{"compound": "In3Se2S2", "space_group": "R-3m, No. 166", "method": "r2SCAN meta-GGA", "magnetic moment [μB per formula unit]": 0.00}
{"compound": "Al4NiRh2Mn", "space_group": "Cmmm, No. 65", "method": "RPBE", "remark": "another spin order may be lower", "total magnetic moment [μB per formula unit]": 1.03}